{"formula": "cubic indium aluminum arsenide (In3AlAs4)", "sg": "P-43m", "xc": "r²SCAN+rVV10 with the gap of HSE06, with independent particles", "film extinction coefficient at 365 nm": 1.39, "n_film(365 nm)": 3.41}